First-principles data

r2SCAN gives cubic TiMnCo4 [F-43m, no. 216] (remark: doubtful) a magnetic moment of 9.25 μB per formula unit. r2SCAN+D4 predicts that V3SbTe2 [Cmcm] has a magnetic moment of 0.00 μB/formula unit. r2SCAN+U+rVV10 gives vacancy-ordered double perovskite cesium hexachlorotitanate a magnetic moment of 0.00 μB/formula unit. rev-vdW-DF2 gives tetragonal BiOI [P4/nmm] a magnetic moment per formula unit of 0.00 μB. optB88-vdW predicts that orthorhombic Nb2WCrN4 [Pmm2, no. 25] (remark: another spin order may be lower) has a total spin moment of 1.09 μB per formula unit. r2SCAN gives monoclinic La4TiNb3VO15 [C2/m, no. 12] a magnetic moment of 0.00 μB/formula unit. DD-r2SCANH gives trigonal ZnNi2Br6 [P-31m, no. 162] (remark: another spin order may be lower) a net moment of 4.00 μB/formula unit. PBEsol predicts that tetragonal Ba2CoNiTe4 [P4mm, no. 99] has a magnetic moment of 0.00 μB per formula unit. PBE gives Ag3BaTa3O10 [Fmm2] a total magnetic moment per formula unit of 0.00 μB. r2SCAN predicts that hexagonal Mn4Fe3 [P6/mmm, no. 191] has a net moment of 7.18 μB/formula unit. r2SCAN+rVV10 gives monoclinic OsBr3Cl [Cc, no. 9] a magnetic moment of 0.00 μB/formula unit. HSE06 gives trigonal BaDyO6I [P312, no. 149] (remark: another spin order may be lower) a magnetic moment per formula unit of 5.00 μB.